AgAlP2S6 in Fdd2 | r²SCAN | energy separation between the two highest valence bands 0.00 eV
ordered Hg0.75Zn0.25S in No. 215 | r2SCAN+rVV10 | energy separation between the two highest valence bands 0.00 eV